Simulation summary

[DFT-r2SCAN] Ba4Sr15Mg (space group P4/mmm): energy above hull = 26 meV/atom, cohesive energy = 1.83 eV/atom, states at Fermi level = 0.62 per eV per atom, unenhanced Sommerfeld coefficient = 29.4 mJ/(mol K²), density = 2.78 g/cm³
[DFT-r2SCAN] Cu₃Zn₂ (space group No. 43): energy above hull = 16 meV/atom, cohesive energy = 3.01 eV/atom, states at Fermi level = 0.22 per eV per atom, unenhanced Sommerfeld coefficient = 2.55 mJ/(mol K²), density = 8.68 g/cm³
[DFT-r2SCAN] LaMg10Ag2 (space group Fmmm): energy above hull = 9 meV/atom, cohesive energy = 2.19 eV/atom, states at Fermi level = 0.49 per eV per atom, unenhanced Sommerfeld coefficient = 14.9 mJ/(mol K²), density = 3.37 g/cm³
[DFT-r2SCAN] L12 HoAl₃: energy above hull = 7 meV/atom, states at Fermi level = 0.27 per eV per atom, unenhanced Sommerfeld coefficient = 2.56 mJ/(mol K²), density = 5.44 g/cm³; vs experimental value: density = 5.324 g/cm³ (cubic, X-ray density)
[DFT-r2SCAN] CaGaIrO₆ (space group No. 163): energy above hull = 85 meV/atom, cohesive energy = 4.83 eV/atom, states at Fermi level = 0.38 per eV per atom, unenhanced Sommerfeld coefficient = 8.01 mJ/(mol K²), density = 5.86 g/cm³, formation energy with spin-orbit coupling = -1.608 eV/atom
[DFT-r2SCAN] Mg₂AgAu₄Al (space group No. 166): energy above hull = 1 meV/atom, cohesive energy = 3.39 eV/atom, states at Fermi level = 0.25 per eV per atom, unenhanced Sommerfeld coefficient = 4.80 mJ/(mol K²), density = 11.83 g/cm³, formation energy with spin-orbit coupling = -0.453 eV/atom
[r²SCAN+rVV10] Ca₂PtSb (space group No. 11): energy above hull = 150 meV/atom, cohesive energy = 4.32 eV/atom, states at Fermi level = 0.62 per eV per atom, unenhanced Sommerfeld coefficient = 5.88 mJ/(mol K²), density = 6.36 g/cm³, formation energy with spin-orbit coupling = -0.959 eV/atom
[DFT-r2SCAN] Mn₄FeGa (space group No. 12): energy above hull = 4 meV/atom, cohesive energy = 3.51 eV/atom, states at Fermi level = 0.40 per eV per atom, unenhanced Sommerfeld coefficient = 5.70 mJ/(mol K²), density = 7.17 g/cm³
[DFT-r2SCAN] Mg₁₄ZrAl (space group No. 38): energy above hull = 68 meV/atom, cohesive energy = 2.08 eV/atom, states at Fermi level = 0.46 per eV per atom, unenhanced Sommerfeld coefficient = 17.4 mJ/(mol K²), density = 2.17 g/cm³
[DFT-r2SCAN] SrAg₂Zn₃ (space group No. 191): energy above hull = 20 meV/atom, cohesive energy = 2.21 eV/atom, states at Fermi level = 0.44 per eV per atom, unenhanced Sommerfeld coefficient = 6.24 mJ/(mol K²), density = 7.06 g/cm³
[DFT-r2SCAN] WNi₁₂Ga₃ (space group No. 123): energy above hull = 0.0 meV/atom, cohesive energy = 4.76 eV/atom, states at Fermi level = 0.35 per eV per atom, unenhanced Sommerfeld coefficient = 13.3 mJ/(mol K²), density = 10.17 g/cm³, formation energy with spin-orbit coupling = -0.235 eV/atom
[r²SCAN+rVV10] CaIr4Bi12 (space group Im-3): energy above hull = 21 meV/atom, cohesive energy = 3.85 eV/atom, states at Fermi level = 0.27 per eV per atom, unenhanced Sommerfeld coefficient = 10.7 mJ/(mol K²), density = 11.88 g/cm³, formation energy with spin-orbit coupling = -0.069 eV/atom